Simulation summary

crystal & symmetry & theory & shear modulus [GPa] & Young's modulus [GPa] & Poisson ratio & density [g/cm³] & hydrostatic bulk modulus [GPa] & universal anisotropy index \\
\hline
monoclinic Sr3Ir2Zn4 & C2/m, #12 & DFT-r2SCAN & 18.7 & 49.9 & 0.34 & 7.17 & 49.7 & 1.1 \\